Calculated properties

HSE06+D3 predicts that double perovskite Ba2NiWO6 has a formation energy of -2.60 eV per atom. r²SCAN+U gives Ni3MoO4(TeO3)2 (P212121) a formation energy of -1.43 eV per atom. r²SCAN+rVV10 gives CsTaOCl4 (C2) a formation energy of -2.20 eV per atom. r2SCAN gives Ag5F7 (P-1) a formation energy of -1.25 eV per atom. PBEsol predicts that Co8N (Fm-3m) has a formation energy of 0.00 eV per atom. vdW-DF-cx predicts that MoGaOF2 (P4/mmm) (remark: doubtful) has a formation energy of -1.61 eV per atom. r2SCAN gives La2Pm3PuN6 (C2/m) a formation energy of -1.59 eV per atom. MS1 gives ZrAuPdAl (F-43m) (remark: doubtful: it includes the strain energy of another functional's geometry) a formation energy of -0.82 eV per atom. r²SCANh gives Ba12Sr3CaTi16O48 (I4mm) a formation energy of -3.43 eV per atom. r²SCAN+rVV10 gives Y2BC2 (I4/mmm) a formation energy of -0.61 eV per atom. r²SCAN+rVV10 predicts that Ca3Al2Sb4 (Pnnm) has a formation energy of -0.84 eV per atom. r2SCAN predicts that Ag2Cr2TiS6 (P-31m) has a formation energy of -0.93 eV per atom. r2SCAN gives Rh2AuGe (P4/mmm) a formation energy of -0.26 eV per atom. r2SCAN gives V2WC3 (Immm) a formation energy of -0.30 eV per atom. PET-MAD-S 1.6+D3(BJ) (machine-learned potential) gives PN2Cl5 (P1) a formation energy of -0.60 eV per atom. GAM predicts that TiGe (Cmcm) (remark: doubtful: it includes the strain energy of another functional's geometry) has a formation energy of -0.48 eV per atom.